According to PBEsol, Ga2Al2N3As (space group P3m1) has a softest optical mode frequency at q = 0 (negative if unstable) of 46.93 cm⁻¹.